Compound, Space group, System, Functional, Remark, Result, expt.
Cs5AuO2Te, "P4/mmm, #123", -, hybrid DFT (HSE06), -, lattice constant a 5.999 Å; lattice constant c 9.830 Å; density 4.793 g/cm³; mean distance to the nearest neighbour 2.773 Å, -
KRhO2, "R-3m, #166", "N substituting for O (N_{O}), 25% N doping", hybrid DFT (HSE06), -, lattice constant a 3.180 Å; lattice constant c 17.34 Å; mean distance from the doped site to its 3 nearest neighbours 1.984 Å; change in volume per atom 0.968 %, -
LaPdSi, "I41md, #109", under uniaxial strain of +1.5% in the [110] direction, DFT (r2SCAN), -, lattice constant a 4.302 Å; lattice constant c 14.61 Å; density 6.716 g/cm³; mean distance to the nearest neighbour 2.708 Å; shortest distance from La to its first shell of neighbours 3.206 Å; longest distance from La to its first shell of neighbours 3.327 Å, -
SrCo2B2N, "I4/mmm, #139", pressure: 5 GPa, DFT (r2SCAN), -, lattice constant a 3.577 Å; lattice constant c 10.02 Å; density 6.250 g/cm³; mean distance to the nearest neighbour 1.836 Å; mean distance from the Co site to its 4 nearest neighbours 2.080 Å, -
kalininite (zinc thiochromite), -, -, MS2, -, lattice constant a 9.982 Å, "a = 9.94 Å (H1_1 (spinel type), diffraction)"
AsP, "C2/m, #12", pressure: 0.5 GPa, DFT (r2SCAN), -, lattice constant a 11.10 Å; lattice constant b 3.039 Å; lattice constant c 5.471 Å; density 3.925 g/cm³; mean distance to the nearest neighbour 2.258 Å; mean distance from the As site to its first shell of neighbours 2.339 Å, -
cubic Laves phase GdFe2, -, -, B3LYP, -, lattice constant a 7.522 Å, a = 7.394 Å (MgCu2 type)
MgCd2Se3, "Cmc21, #36", (001) plane strained biaxially by +2%, hybrid DFT (HSE06), -, lattice constant a 13.17 Å; lattice constant b 7.602 Å; lattice constant c 6.887 Å; density 4.684 g/cm³; mean distance to the nearest neighbour 2.622 Å; shortest distance from Cd to its first shell of neighbours 2.673 Å, -
Y2ScInN4, "C2/m, #12", "Mg substituting for In (Mg_{In}), sublattice concentration 1/4", DFT (r2SCAN), -, lattice constant a 21.97 Å; lattice constant b 3.357 Å; lattice constant c 5.785 Å; mean distance from the doped site to its 6 nearest neighbours 2.390 Å; change in volume per atom -0.553 %, -
bismuth copper selenium oxide, "P4/nmm, #129", -, r2SCANh, -, lattice constant a 3.909 Å; lattice constant c 9.008 Å, "a = 3.927, c = 8.929 Å (ZrCuSiAs type)"
Ba2HfO4, I4/mmm, "V substituting for Hf, 1 in 5", DFT (r2SCAN), -, lattice constant a 4.127 Å; lattice constant c 13.40 Å; mean distance from the doped site to its 6 nearest neighbours 1.978 Å; change in volume per atom -1.807 %, -
zinc telluride, "P6422, #181", "Hg substituting for Zn (Hg_{Zn}), 16.7% Hg doping", hybrid DFT (HSE06), -, lattice constant a 4.342 Å; lattice constant c 9.923 Å; mean distance from the doped site to its 4 nearest neighbours 2.993 Å; change in volume per atom 3.833 %, -
CsCl-type rhodium aluminide, -, -, SCAN, -, lattice constant a 2.959 Å, a = 2.98 Å (CsCl type)
SrPdAuSi2, "I-4m2, #119", under uniaxial strain of +1.2% in the [110] direction, DFT (r2SCAN), -, lattice constant a 4.390 Å; lattice constant c 9.954 Å; density 7.742 g/cm³; mean distance to the nearest neighbour 2.647 Å; shortest distance from Pd to its first shell of neighbours 2.539 Å; longest distance from Pd to its first shell of neighbours 2.539 Å, -
GaAl4N2P3, "I-4m2, #119", (001) plane strained biaxially by -1.6%, DFT (r2SCAN), -, lattice constant a 3.522 Å; lattice constant c 25.06 Å; density 3.190 g/cm³; mean distance to the nearest neighbour 2.110 Å; shortest distance from Ga to its first shell of neighbours 2.280 Å; longest distance from Ga to its first shell of neighbours 2.280 Å, -
Mn3IrRhSe8, Cm, at 4 GPa, DFT (PBEsol), not the ground state, lattice constant a 11.57 Å; lattice constant b 6.994 Å; lattice constant c 5.751 Å; density 8.015 g/cm³; mean distance to the nearest neighbour 2.412 Å, -